r²SCAN+rVV10 with HSE06 band edges run on AgCd2AlTe4 [I-42m], Te vacancy, in the growth that favours it most finished: formation energy with Fermi level in mid gap = 2.42 eV
DFT-r2SCAN run on cubic Ba2SrTeO6 [Fm-3m, cubic] finished: field gradient Vzz (Ba) = 0.00 ×10²¹ V/m², field gradient Vzz (Sr) = 0.00 ×10²¹ V/m², field gradient Vzz (Te) = 0.00 ×10²¹ V/m², field gradient Vzz (O) = 8.83 ×10²¹ V/m², field gradient's asymmetry (O) = 0.00, quadrupole coupling size (O) = 5.47 MHz
r²SCAN + SOC run on orthorhombic Ag2SnTeS2 [Imm2, orthorhombic], holes (remark: The undoped crystal's own electrons and holes change the coefficient by 10 μV/K or more up to 10¹⁹ per cm³ at 600 K and up to 10¹⁹ at 900 K, and the second set's often at heavier doping and lower temperature too. Those values, of which some even have their sign reversed, hang on the gap, and on giving electrons and holes the same relaxation time. r2SCAN usually makes a gap too narrow. HSE06 gives these bands a gap of 0.94 eV) finished: Seebeck coefficient at 300 K (doping 1e+18 per cm³) = 497 μV/K, Seebeck coefficient at 300 K (doping 1e+19 per cm³) = 302 μV/K, Seebeck coefficient at 300 K (doping 1e+20 per cm³) = 134 μV/K, Seebeck coefficient at 300 K (doping 1e+21 per cm³) = 35 μV/K
DFT-r2SCAN run on tetragonal ZrMnRu2 [P4/mmm, tetragonal], 99Ru Mössbauer spectrum finished: isomer shift against Ru metal (Ru) = -0.14 mm/s, quadrupole coupling (Ru) = -0.38 mm/s, field gradient Vzz (Ru) = -4.89 ×10²¹ V/m², field gradient's asymmetry (Ru) = 0.28
r²SCAN+rVV10 run on rhombohedral GaGeSb [R-3m, rhombohedral] finished: field gradient Vzz (Ga) = -5.00 ×10²¹ V/m², field gradient's asymmetry (Ga) = 0.00, quadrupole coupling size (Ga) = 20.7 MHz, highest NQR line (Ga) = 10.3 MHz, field gradient Vzz (Ge) = 0.39 ×10²¹ V/m², field gradient's asymmetry (Ge) = 0.00
DFT-HSE06 run on α-Ga4GeO8, Mg substituting for Ga (MgGa), Wyckoff 4i, at 0.24 0 0.64 in direct coordinates (remark: further charges may be stable) finished: emission width at 300 K (electron capture at charge 0) = 0.74 eV
r²SCAN+rVV10 shifted to the HSE06 gap run on trigonal La6Al2SiSe14 [P3, trigonal] finished: computed onset above band gap = 0.40 eV, onset of direct absorption at 10 per μm = 3.31 eV, direct absorption at 589 nm = 0.00 per μm, efficiency of an ideal solar cell 0.5 μm thick by direct absorption = 6.5 %
DFT-r2SCAN run on monoclinic GdPtF7 [P21/c, monoclinic] finished: volume = 14 Å³ per atom
SevenNet-l3i5 (machine-learned potential) run on Nb5Cr [Cmmm], -3.6% biaxial strain in the (010) plane finished: volume = 17 Å³ per atom
HSE06+BSE run on tetragonal Cs2GeF2Cl4 [I4/mmm, tetragonal], at 2 GPa finished: binding energy of the lowest direct exciton = 1.502 eV, energy of the lowest bright exciton = 3.447 eV, refractive index at 589 nm with excitons = 1.771
r²SCAN+rVV10 run on C8H12Cl6N4O2Re [P21/c] finished: energy above hull = 196 meV/atom, cohesive energy = 4.40 eV/atom, density = 2.44 g/cm³, formation energy with spin-orbit coupling = -0.443 eV/atom
PET-OMat-S (machine-learned potential) run on trigonal LaAuAsH [P3m1, trigonal], (11-20)-oriented surface, thickness t = 6.5 Å finished: surface energy = 0.7 J/m²
DFT-r2SCAN run on tetragonal CaNi2As2 [P4/nmm, tetragonal], biaxially strained by -3% in the (001) plane (remark: doubtful: the k-mesh, or the interpolation on it, may be too coarse) finished: density of states within about 0.2 eV of the Fermi level = 0.559 states/eV per atom
DFT-r2SCAN run on orthorhombic RbAuCdS2 [Pcca, orthorhombic], neutral vacant S site (VS), 40 atoms per supercell, pure elements as reference finished: formation energy = 2.2 eV
r²SCAN+rVV10 run on W(110) (Im-3m)/cubic BP(110) interface finished: shortest distance across = 2.22 Å, interface dipole = -0.09 eV
r²SCAN+rVV10 run on monoclinic C8H10N4OS2 [P21, monoclinic] finished: bulk over shear modulus = 2.89, longitudinal sound speed = 3.50 km/s, transverse sound speed = 1.70 km/s, mean sound speed = 1.92 km/s, Debye temperature = 263 K, minimum lattice thermal conductivity = 0.82 W/(m K)
r²SCAN+rVV10 with HSE06 band edges run on 3R-WSe2 [R3m, rhombohedral], Tb substituting for W (TbW), at the defect's most favorable μ limit (remark: further charges may be stable) finished: formation energy with Fermi level at valence band top (charge +2) = 4.59 eV, formation energy with Fermi level at valence band top (charge 0) = 3.65 eV, formation energy with Fermi level at valence band top (charge -1) = 3.91 eV
r²SCAN+rVV10 run on P6422 TaSi2(0001) on P-6m2 TaN(10-10) finished: work of separation = 2.68 J/m², shortest distance across = 1.82 Å, contact potential = -0.96 eV
DFT-r2SCAN run on tetragonal Y3AsP2 [I4/mmm, tetragonal] finished: formation energy = -1.8 eV per atom
DFT-HSE06 run on monoclinic SrCrO3 [P21/m, monoclinic] finished: computed least direct gap = 1.93 eV
DFT-r2SCAN run on Bi2MgTiO6 [P1] finished: distance to the next valence band = 0.14 eV
r²SCAN+U run on rhombohedral Na3Fe(SO4)3 [R-3, rhombohedral] finished: bulk over shear modulus = 2.31, longitudinal sound speed = 4.96 km/s, transverse sound speed = 2.60 km/s, mean sound speed = 2.90 km/s, Debye temperature = 373 K, minimum lattice thermal conductivity = 1.1 W/(m K)
DFT-r2SCAN run on monoclinic Ac4N2SeO2 [C2/m, monoclinic] finished: volume = 25 Å³ per atom
r²SCAN+rVV10 run on hexagonal BaAuAs [P-6m2, hexagonal] finished: shear modulus = 34.7 GPa, Young's modulus = 87.5 GPa, Poisson ratio = 0.26, density = 8.37 g/cm³, hydrostatic bulk modulus = 59.4 GPa, universal anisotropy index = 0.29
PET-OMat-S (machine-learned potential) run on orthorhombic CrCu5 [Cmmm, orthorhombic] (remark: not the ground state) finished: lowest optical phonon at the zone centre (negative if imaginary) = 145.2 cm⁻¹
DD-RSH-CAM run on monoclinic Sr3Ga2P4 [C2/c, monoclinic], Ga on the P site (GaP), Wyckoff site 8f, x = 0.12, y = 0.32, z = 0.02 finished: transition level above valence band (-1/-2) = 1.53 eV, transition level below conduction band (-1/-2) = 0.41 eV
r²SCAN+D3(BJ) run on BaPtSO6 [P312] finished: mean electron effective mass = 2.21 electron masses
r²SCAN+rVV10 run on triclinic RbTe2F9 [P-1, triclinic] finished: energy above hull = 0.0 meV/atom, cohesive energy = 3.63 eV/atom, density = 4.41 g/cm³, formation energy with spin-orbit coupling = -2.466 eV/atom
HSE06 + SOC run on rhombohedral K2Zr(IO3)6 [R-3, rhombohedral], holes finished: Seebeck coefficient at 300 K (doping 1e+18 per cm³) = 666 μV/K, Seebeck coefficient at 300 K (doping 1e+19 per cm³) = 468 μV/K, Seebeck coefficient at 300 K (doping 1e+20 per cm³) = 273 μV/K, Seebeck coefficient at 300 K (doping 1e+21 per cm³) = 98 μV/K
revM11 run on AgHg2GaSe4 [I-42m], on the lattice of AgCd2GaSe4 finished: computed band gap = 4.6 eV
Stillinger-Weber (force field) run on Cd2Hg2ZnS5 [R3m], -0.75% biaxial strain in the (0001) plane finished: lowest optical phonon at the zone centre (negative if imaginary) = 39.23 cm⁻¹
DFT-r2SCAN run on rhombohedral Ca3SiO5 [R3m, rhombohedral], at T = 600 K finished: cubic forces at classical thermal displacements percent of harmonic = 22, four phonon percent of heat carrying phonons scattering = 20, tunnelling percent of conductivity = 47